DFT results

formula & space group & functional & result \\
\hline
δ-NbNi3 & - & GGA-PBEsol & unit cell volume 95.02 Å³; number of formula units Z 2; volume per atom 11.88 Å³ \\
3R-molybdenum diselenide & - & r²SCAN+D3(BJ) & unit cell volume (hexagonal axes, 9 atoms) 184.1 Å³ \\
AuInBr4 & C2/c & GGA-PBE & unit cell volume (Z = 4) 895.7 Å³ \\
A15 Cr3Ir & - & vdW-DF3-opt2 & unit cell volume (8 atoms) 99.12 Å³ \\
tetragonal TaGa & P4/mmm & r²SCAN & unit cell volume (Z = 1) 32.58 Å³ \\
KAgS & Pnma & HSEsol & unit cell volume (12 atoms) 376.0 Å³ \\
NbV3Cu8 & C2/m & BEEF-vdW & unit cell volume 311.9 Å³; number of formula units Z 2; volume per atom 13.00 Å³ \\
orthorhombic MgHfAl & Cmcm & r²SCAN & unit cell volume (12 atoms) 238.0 Å³ \\
In2Al2As3N & P3m1 & PET-OMat-S (machine-learned potential) & unit cell volume (16 atoms) 365.3 Å³; volume per atom 22.83 Å³ \\
monoclinic C6H4Br2S & P2_1/c & rVV10 & unit cell volume 729.2 Å³; number of formula units Z 4 \\
Li4Y2Zr3N7 & P-3m1 & r²SCAN & unit cell volume 182.9 Å³; number of formula units Z 1 \\
monoclinic silver niobate & C2/c & PET-OMAD-S (machine-learned potential) & unit cell volume (40 atoms) 629.9 Å³ \\
cubic Y12Fe6Ge & Im-3 & r²SCAN & unit cell volume 932.9 Å³; number of formula units Z 2 \\
Mg2Cd4Se5Te & Cm & HSE & unit cell volume (Z = 2) 700.8 Å³ \\
orthorhombic VPd & Pnma & MEAM (force field) & unit cell volume 229.4 Å³; number of atoms in the cell 16 \\
monoclinic niobium diarsenide & C2/m & r²SCAN & unit cell volume (12 atoms) 218.6 Å³ \\